First-principles data

C6H9NO5S in P21 / r2SCAN+rVV10 shifted to the HSE06 gap / n (λ = 589 nm, E nearly ⊥ bc): 1.59 / refractive index nb at 589 nm: 1.73 / refractive index at 3° from [001] at a wavelength of 589 nm: 1.83
Cs2Tl2ZnF6 in No. 12 / r2SCAN shifted to the HSE06 gap / refractive index at 589 nm normal to the bc plane: 1.65 / refractive index nb at 589 nm: 1.66 / index of refraction for c-polarized light (589 nm): 1.67
CsFe2SnBr8 in No. 1 / r2SCAN+U+rVV10 shifted to the HSE06 gap / refractive index at 26° from [001] at a wavelength of 589 nm: 2.14 / index of refraction at 52° to the a-axis for a wavelength of 589 nm: 2.21 / index of refraction at 31° to the b-axis for a wavelength of 589 nm: 2.37
NaPbMoF6 in No. 163 / r2SCAN+U shifted to the HSE06 gap / ordinary refractive index at 589 nm: 1.66 / index of refraction for c-polarized light (589 nm): 1.65
FrKS in No. 129 / r2SCAN+rVV10 shifted to the HSE06 gap / ordinary refractive index at 589 nm: 2.00 / index of refraction for c-polarized light (589 nm): 2.06
Ba2OSe in Pmn21 / r2SCAN+rVV10 shifted to the HSE06 gap / refractive index along the a axis at 589 nm: 2.21 / refractive index nb at 589 nm: 2.23 / index of refraction for c-polarized light (589 nm): 2.23
Cs3Na2PuCl9 in No. 164 / r2SCAN+rVV10 shifted to the HSE06 gap / ordinary refractive index at 589 nm: 1.79 / index of refraction for c-polarized light (589 nm): 1.98
RaPdF4 in No. 36 / r2SCAN shifted to the HSE06 gap / refractive index along the a axis at 589 nm: 1.93 / refractive index nb at 589 nm: 1.69 / index of refraction for c-polarized light (589 nm): 1.73
MgSnO3 (magnesium metastannate) in No. 161 / r2SCAN shifted to the HSE06 gap / ordinary refractive index at 589 nm: 1.91 / index of refraction for c-polarized light (589 nm): 1.89
Ca3CrN4 in No. 62 / r2SCAN shifted to the HSE06 gap / refractive index along the a axis at 589 nm: 2.75 / refractive index nb at 589 nm: 2.81 / index of refraction for c-polarized light (589 nm): 2.68
CdVCl4 in C2/m / r2SCAN+U+rVV10 shifted to the HSE06 gap / refractive index at 589 nm normal to the bc plane: 1.85 / refractive index nb at 589 nm: 1.92 / index of refraction for c-polarized light (589 nm): 1.94
AlPS4 (aluminium thiophosphate) in No. 14 / r2SCAN+rVV10 shifted to the HSE06 gap / refractive index at 64° from [001] at a wavelength of 589 nm: 2.20 / refractive index nb at 589 nm: 2.27 / index of refraction at 21° to the a-axis for a wavelength of 589 nm: 2.32
Na2Ni2NpSe4 in P-1 / r2SCAN shifted to the HSE06 gap / index of refraction at 11° to the b-axis for a wavelength of 589 nm: 2.59 / index of refraction at 26° to the a-axis for a wavelength of 589 nm: 2.25 / refractive index (589 nm, nearly ⊥ ab plane): 2.71
Ca2B2O5 (dicalcium diborate) in No. 14 / r2SCAN shifted to the HSE06 gap / index of refraction at 33° to the a-axis for a wavelength of 589 nm: 1.61 / refractive index at 30° from [001] at a wavelength of 589 nm: 1.69 / refractive index nb at 589 nm: 1.70
EuBr3·6H2O in No. 13 / r2SCAN+rVV10 shifted to the HSE06 gap / refractive index at 24° from [001] at a wavelength of 589 nm: 1.77 / index of refraction at 62° to the a-axis for a wavelength of 589 nm: 1.94 / refractive index nb at 589 nm: 2.04
C16H18N4O4 in No. 2 / r2SCAN+rVV10 shifted to the HSE06 gap / index of refraction at 51° to the a-axis for a wavelength of 589 nm: 1.50 / index of refraction at 30° to the b-axis for a wavelength of 589 nm: 1.78 / index of refraction at 40° to the a-axis for a wavelength of 589 nm: 2.17
Ba2Sb2O5 in No. 62 / r2SCAN shifted to the HSE06 gap / refractive index along the a axis at 589 nm: 1.96 / refractive index nb at 589 nm: 2.06 / index of refraction for c-polarized light (589 nm): 2.09
MgVO(AsO4) in No. 19 / r2SCAN shifted to the HSE06 gap / refractive index along the a axis at 589 nm: 1.88 / refractive index nb at 589 nm: 1.75 / index of refraction for c-polarized light (589 nm): 1.77
RbCdVBr6 in No. 5 / r2SCAN+U+rVV10 shifted to the HSE06 gap / refractive index at 16° from [001] at a wavelength of 589 nm: 1.86 / index of refraction at 10° to the b-axis for a wavelength of 589 nm: 1.91 / index of refraction at 19° to the a-axis for a wavelength of 589 nm: 1.91
CuPtPS2 in Cmc21 / r2SCAN shifted to the HSE06 gap / refractive index along the a axis at 589 nm: 3.70 / refractive index nb at 589 nm: 4.51 / index of refraction for c-polarized light (589 nm): 4.27
LiScGa2Cl6 in No. 14 / r2SCAN shifted to the HSE06 gap / refractive index nb at 589 nm: 2.03 / refractive index (589 nm, nearly ⊥ ab plane): 2.03 / index of refraction at 5° to the a-axis for a wavelength of 589 nm: 2.05
C18H8Ag3N3O3 in No. 15 / r2SCAN+rVV10 shifted to the HSE06 gap / refractive index nb at 589 nm: 1.77 / refractive index at 4° from [001] at a wavelength of 589 nm: 2.09 / n (λ = 589 nm, E nearly ⊥ bc): 2.39
NiSeO4·H2O in C2/c / r2SCAN+U shifted to the HSE06 gap / refractive index at 3° from [001] at a wavelength of 589 nm: 1.74 / refractive index nb at 589 nm: 1.77 / n (λ = 589 nm, E nearly ⊥ bc): 1.81
RbBePO4 (rubidium beryllium phosphate) in No. 33 / r2SCAN shifted to the HSE06 gap / refractive index along the a axis at 589 nm: 1.58 / refractive index nb at 589 nm: 1.57 / index of refraction for c-polarized light (589 nm): 1.57